Simulation summary

Pm-3m LaCd(100) on Fm-3m PbSe(100) / r2SCAN+rVV10 (remark: this method failed a lab check: work of separation) / separation work 1.68 J/m2
interface between gold(001) and antifluorite-type lithium oxide (111) / r2SCAN+rVV10 (remark: this method failed a lab check: a work of adhesion's change between two substrates) / ideal work of separation (W_sep) 0.79 J/m2 / work of adhesion (capped at twice the metal surface energy) 0.79 J/m2 / Young–Dupré contact angle 116 deg
triiron aluminide (110) [Fm-3m]/iridium oxide (100) [P42/mnm] interface / r2SCAN+rVV10 / separation work 3.86 J/m2 / shortest nearest-neighbor distance across the interface 1.78 Å / contact potential -1.46 eV
P63/mmc Ti2AlN(0001) on P42/mnm SnO2(100) / r2SCAN+rVV10 (remark: this method failed a lab check: work of separation) / separation work 5.21 J/m2